Calculated properties

FeZn5Hg3Se9 (P3), far pair / DFT (r2SCAN) / d_min(Fe–Fe): 7.663 Å